With r²SCAN+SOC, we obtain for Hg₃TeS₂ (space group Cc, monoclinic) (remark: The undoped crystal's own electrons and holes change the coefficient by 10 μV/K or more up to 10¹⁹ per cm³ at 300 K, up to 10²⁰ at 600 K and up to 10²⁰ at 900 K, and the second set's often at heavier doping and lower temperature too. Those values, of which some even have their sign reversed, hang on the gap, and on giving electrons and holes the same relaxation time. r2SCAN usually makes a gap too narrow) an undoped electrical conductivity over relaxation time along the best-conducting direction at room temperature of 0.94 ×10¹⁸ per Ω m s, an undoped electrical conductivity over relaxation time along the best-conducting direction at 600 K of 2.4 ×10¹⁸ per Ω m s, an undoped electrical conductivity over relaxation time along the best-conducting direction at 900 K of 4.1 ×10¹⁸ per Ω m s, a relaxation-time-normalized conductivity at room temperature (undoped, second-highest principal value) of 0.68 ×10¹⁸ per Ω m s, a relaxation-time-normalized conductivity at 600 K (undoped, second-highest principal value) of 2.0 ×10¹⁸ per Ω m s and a relaxation-time-normalized conductivity at 900 K (undoped, second-highest principal value) of 3.6 ×10¹⁸ per Ω m s. With r2SCAN, we obtain for Cu3Al (space group Pm-3n) a bulk modulus B0 of 147 GPa. With r²SCAN+rVV10, we obtain for SnBaAs₂ (space group I4̄2d, tetragonal) a band center ε_4s − E_VBM of occupied As states of -10.76 eV, a 4p orbital population per As atom (occupied states) of 4.1 and a band center ε_4p − E_VBM of occupied As states of -2.58 eV. Calculations on Dy4B4O11F2 (space group C2/c) with r2SCAN yield an average QTAIM charge of Dy of 2.29 e, an average QTAIM charge of B of 2.42 e, an average QTAIM charge of O of -1.56 e and an average QTAIM charge of F of -0.84 e. Calculations on CaSr₆H₁₂ (space group R3̄, rhombohedral) with r2SCAN yield a 1s orbital population per H atom (occupied states) of 1.6 and an occupied H 1s band center relative to the Fermi level of -4.17 eV. With HSE06+SOC, we obtain for In0.25Al0.75As0.75P0.25/AlAs0.6875P0.3125 on GaAs(001) an Ec(AlAs₀.₆₈₇₅P₀.₃₁₂₅) - Ec(In₀.₂₅Al₀.₇₅As₀.₇₅P₀.₂₅) of -0.207 eV, an Ev(In₀.₂₅Al₀.₇₅As₀.₇₅P₀.₂₅) - Ev(AlAs₀.₆₈₇₅P₀.₃₁₂₅) of 0.229 eV, a calculated band gap of In₀.₂₅Al₀.₇₅As₀.₇₅P₀.₂₅ of 1.907 eV and a calculated band gap of AlAs₀.₆₈₇₅P₀.₃₁₂₅ of 1.930 eV. Calculations on the point defect V_Se in Zn₄SeS₃ (space group R3m, rhombohedral) with r²SCAN with HSE06 band edges (remark: further charges may be stable) yield an E(+2/0) - E_VBM of 0.98 eV, an E_CBM - E(+2/0) of 1.74 eV, an E(0/-2) - E_VBM of 2.39 eV and an E_CBM - E(0/-2) of 0.33 eV. With r²SCAN+D3(BJ)-ATM, we obtain for a 2D slab of Mo₃WSe₄Te₄ (space group Cm, monoclinic) (number of layers: 3) a cleaving energy of 0.40 J/m². Calculations on the (021) surface of KCrF3 (space group C2/m) (ending in 2 F over F, from the bulk band edges) with HSE06 yield a conduction band minimum below the vacuum level of 1.41 eV. With SevenNet-0 (machine-learned potential), we obtain for Zn₃AuMg₂ (space group R3̄m, rhombohedral) a heat of formation of -0.28 eV per atom. Calculations on the point defect As_Se in barium triselenide (BaSe₃) (space group P4̄2₁m, tetragonal) (2c (0, 0.5, 0.17)) with r²SCAN+rVV10 with HSE06 band edges yield an E(0/-1) - E_VBM of 0.86 eV and an E_CBM - E(0/-1) of 1.05 eV. With r²SCAN+U, we obtain for MnTiGeO6 (space group P42nm) (at 600 K) a phonon frequency below which 50% of the heat is carried of 107 cm^-1 and a phonon frequency below which 90% of the heat is carried of 299 cm^-1. With r2SCAN, we obtain for OsRb₃H₇ (space group P4₂/mnm, tetragonal) a shortest Os–H bond length of 1.66 Å and a shortest Rb–H bond length of 2.71 Å. Calculations on Cs2LaCeS4 (space group P-3m1) with r²SCAN+rVV10 yield an n-type DOS effective mass of 1.0 m_0, a Nc at room temperature of 2.7e+19 cm⁻³, a ΔE to next CB (same spin) of 0.12 eV, an absolute energy difference between the majority- and minority-spin conduction band edges of 0.06 eV, a mh* of 40 m_0 and a valence band DOS mass of 13 m_0. Calculations on LuIrSn (space group P-62m) with r2SCAN yield an unscreened plasma energy of the conduction electrons of 3.80 eV, a smallest principal Drude plasma energy ħω_p of 3.01 eV, a lowest plasmon energy of 16.22 eV, a solar-weighted absorptance of an optically thick sample of 51 %, a T_vis of a 10 nm film of 34 % and a spectral width of the indefinite-permittivity range of 0.00 eV. Calculations on FeInSi2 (space group Cmcm) with PBEsol yield a D(E) averaged from about 0.2 eV below to about 0.2 eV above EF of 0.426 states/eV per atom. With r²SCAN+rVV10, we obtain for CrCuTe₄ (space group P2/m, monoclinic) a magnetic moment per atom of 0.00 μ_B/atom. With r²SCAN+rVV10 shifted to the HSE06 gap, we obtain for YAsO₃ (space group R3̄, rhombohedral) a n∞ of 1.85, an electronic part of the relative permittivity (εel) of 3.41, a refractive index at a wavelength of 589 nm of 1.88, a long-wavelength birefringence of 0.051, a birefringence Δn at 589 nm of 0.058 and an Abbe coefficient of 35. With r2SCAN, we obtain for Li3AgH4Se2S2 (space group P1) (1 + 1 superlattice) a heat of formation of -0.63 eV per atom. Calculations on Cs2Cu2F7 (space group C2/m) with HSE06 yield a highest Cu on-site moment magnitude within atom-centered spheres of 0.48 Bohr magnetons. Calculations on Zn₃AgCu (space group Pnma, orthorhombic) with r2SCAN yield a calculated band gap of 0.00 eV. Calculations on AgLaSi₂ (space group Cmcm, orthorhombic) with SevenNet-0 (machine-learned potential) yield a lowest ω_opt(Γ) (< 0 if imaginary) of 65.67 cm^-1. With r2SCAN, we obtain for holmium pentaphosphide (HoP₅) (space group P2₁/m, monoclinic) a 5d orbital population per Ho atom (occupied states) of 1.9, a band center ε_5d − E_VBM of occupied Ho states of -2.88 eV, a 3p orbital population per P atom (occupied states) of 3.5 and a band center ε_3p − E_VBM of occupied P states of -3.84 eV. Calculations on KCuHgSiTe4 (space group P31) with r2SCAN yield a bulk modulus B0 of 30 GPa.